## ScZrIn [#107]
MACE-MPA-0 (machine-learned potential) results
remark: doubtful: it relaxed to a cell whose proportions differ from the given one's by over 8%
C$_{44}$: 70.90 GPa
Poisson's ratio from the Hill-averaged bulk and shear moduli: 0.283
v$_L$ (polycrystal): 4.638 km/s
polycrystalline shear wave velocity: 2.551 km/s
θ$_D$^el: 298.7 K

## Rb$_2$SbSeCl$_5$ [#107]
PET-MAD-S 1.6 (machine-learned potential) results
C$_{44}$: 10.52 GPa
Poisson's ratio from the Hill-averaged bulk and shear moduli: 0.254
v$_L$ (polycrystal): 2.740 km/s
polycrystalline shear wave velocity: 1.573 km/s
θ$_D$^el: 167.1 K

## In$_4$SnSe$_8$ [#160]
PET-OMAD-S (machine-learned potential) results
C$_{44}$: 8.71 GPa
Poisson's ratio from the Hill-averaged bulk and shear moduli: 0.396
v$_L$ (polycrystal): 3.095 km/s
polycrystalline shear wave velocity: 1.282 km/s
θ$_D$^el: 144.4 K

## ZnMg$_5$Se$_4$Te$_2$ [#156]
PET-OMat-S (machine-learned potential) results
C$_{44}$: 12.42 GPa
Poisson's ratio from the Hill-averaged bulk and shear moduli: 0.341
v$_L$ (polycrystal): 4.059 km/s
polycrystalline shear wave velocity: 1.992 km/s
θ$_D$^el: 217.4 K

## CaMg$_2$Au$_3$ [#123]
PET-OMat-S (machine-learned potential) results
C$_{44}$: 32.94 GPa
Poisson's ratio from the Hill-averaged bulk and shear moduli: 0.332
v$_L$ (polycrystal): 3.222 km/s
polycrystalline shear wave velocity: 1.617 km/s
θ$_D$^el: 199.0 K

## ordered TaW$_{0.5}$Mo$_{0.5}$ [#99]
EAM (force field) results
C$_{44}$: 109.0 GPa
Poisson's ratio from the Hill-averaged bulk and shear moduli: 0.319
v$_L$ (polycrystal): 4.760 km/s
polycrystalline shear wave velocity: 2.457 km/s
θ$_D$^el: 320.0 K

## K4Na2AsBi [P-6m2]
DFT (PBEsol) results
C$_{44}$: 8.14 GPa
Poisson's ratio from the Hill-averaged bulk and shear moduli: 0.245
v$_L$ (polycrystal): 3.103 km/s
polycrystalline shear wave velocity: 1.804 km/s
θ$_D$^el: 181.6 K

## KHBr$_2$ [#166]
optPBE-vdW results
C$_{44}$: -0.70 GPa

## Pd$_5$Ag$_2$Cu [#139]
DFT (PBEsol) results
C$_{44}$: 81.79 GPa
Poisson's ratio from the Hill-averaged bulk and shear moduli: 0.352
v$_L$ (polycrystal): 4.688 km/s
polycrystalline shear wave velocity: 2.237 km/s
θ$_D$^el: 306.0 K

## Ag$_6$CdGa [#123]
PET-MAD-S 1.6 (machine-learned potential) results
C$_{44}$: 34.48 GPa
Poisson's ratio from the Hill-averaged bulk and shear moduli: 0.375
v$_L$ (polycrystal): 3.303 km/s
polycrystalline shear wave velocity: 1.477 km/s
θ$_D$^el: 191.1 K

## BaZn$_4$GeSi$_2$ [#123]
PET-OMat-S (machine-learned potential) results
C$_{44}$: 48.71 GPa
Poisson's ratio from the Hill-averaged bulk and shear moduli: 0.232
v$_L$ (polycrystal): 4.511 km/s
polycrystalline shear wave velocity: 2.665 km/s
θ$_D$^el: 324.0 K

## BaMgPtGe2 [I-4m2]
PET-OMat-S (machine-learned potential) results
C$_{44}$: 44.58 GPa
Poisson's ratio from the Hill-averaged bulk and shear moduli: 0.268
v$_L$ (polycrystal): 3.801 km/s
polycrystalline shear wave velocity: 2.139 km/s
θ$_D$^el: 250.4 K

## In4GaSb5 [I-4]
PET-OMat-S (machine-learned potential) results
C$_{44}$: 25.61 GPa
Poisson's ratio from the Hill-averaged bulk and shear moduli: 0.289
empirically estimated Vickers hardness: 2.807 GPa
v$_L$ (polycrystal): 3.412 km/s
polycrystalline shear wave velocity: 1.860 km/s
θ$_D$^el: 188.5 K

## WMo$_2$Al [#131]
PET-OMAD-S (machine-learned potential) results
C$_{44}$: 110.1 GPa
Poisson's ratio from the Hill-averaged bulk and shear moduli: 0.262
v$_L$ (polycrystal): 6.086 km/s
polycrystalline shear wave velocity: 3.458 km/s
θ$_D$^el: 464.2 K

## SrNi$_2$Si [#166]
PET-OMat-S (machine-learned potential) results
C$_{44}$: 14.69 GPa
Poisson's ratio from the Hill-averaged bulk and shear moduli: 0.312
v$_L$ (polycrystal): 4.767 km/s
polycrystalline shear wave velocity: 2.490 km/s
θ$_D$^el: 313.4 K

## MgAlInSnO$_6$ [#146]
r2SCAN meta-GGA results
C$_{44}$: 80.76 GPa
ΔH$_{mix}$ relative to MgIn$_2$SnO$_6$ (R3) and MgAl$_2$SnO$_6$ (R3): 14.38 meV per atom
Poisson's ratio from the Hill-averaged bulk and shear moduli: 0.291
v$_L$ (polycrystal): 7.312 km/s
polycrystalline shear wave velocity: 3.972 km/s
θ$_D$^el: 594.5 K

## Be3HgS4 [P-43m]
HSE06 hybrid DFT results
C$_{44}$: 51.28 GPa
Poisson's ratio from the Hill-averaged bulk and shear moduli: 0.287
v$_L$ (polycrystal): 5.741 km/s
polycrystalline shear wave velocity: 3.137 km/s
θ$_D$^el: 405.9 K

## GdKSe2 [R-3m], on the lattice of GdTlSe2
r2SCAN meta-GGA results
C$_{44}$: 23.36 GPa
largest on-site spin moment: 6.774 μ_B
Poisson's ratio from the Hill-averaged bulk and shear moduli: 0.235
v$_L$ (polycrystal): 3.792 km/s
polycrystalline shear wave velocity: 2.231 km/s
θ$_D$^el: 237.8 K

## Zr$_2$Fe$_3$W [#166]
PET-OMat-S (machine-learned potential) results
C$_{44}$: 50.52 GPa
maximum phonon frequency at Γ (simulation cell): 314.2 cm⁻¹
Poisson's ratio from the Hill-averaged bulk and shear moduli: 0.330
v$_L$ (polycrystal): 4.953 km/s
polycrystalline shear wave velocity: 2.494 km/s
θ$_D$^el: 336.6 K

## Sr6GeO8 [Fm-3m]
DFT (PBEsol) results
C$_{44}$: 52.85 GPa
Poisson's ratio from the Hill-averaged bulk and shear moduli: 0.251
v$_L$ (polycrystal): 5.958 km/s
polycrystalline shear wave velocity: 3.433 km/s
θ$_D$^el: 445.9 K

## CaMnZnF$_6$ [#149]
MACE-MPA-0 (machine-learned potential) results
C$_{44}$: 41.34 GPa
Poisson's ratio from the Hill-averaged bulk and shear moduli: 0.316
v$_L$ (polycrystal): 5.709 km/s
polycrystalline shear wave velocity: 2.961 km/s
θ$_D$^el: 406.6 K

## TaPd$_2$Au [#166]
PET-MAD-S 1.6 (machine-learned potential) results
C$_{44}$: 37.65 GPa
Poisson's ratio from the Hill-averaged bulk and shear moduli: 0.397
v$_L$ (polycrystal): 3.527 km/s
polycrystalline shear wave velocity: 1.457 km/s
θ$_D$^el: 193.1 K

## Pb4CaTe5 [I4/mmm]
PET-OMat-S (machine-learned potential) results
C$_{44}$: 10.92 GPa
Poisson's ratio from the Hill-averaged bulk and shear moduli: 0.283
v$_L$ (polycrystal): 2.979 km/s
polycrystalline shear wave velocity: 1.639 km/s
θ$_D$^el: 166.2 K